Crystal  Symmetry  Theory  Mean absorption of a small sphere in water from 700 to 1350 nm [μm² per μm³]  Mean absorption of a small sphere in water from 400 to 700 nm [μm² per μm³]
hexagonal barium palladium germanide Ba2PdGe3  P6/mmm  r2SCAN  7.1  15.2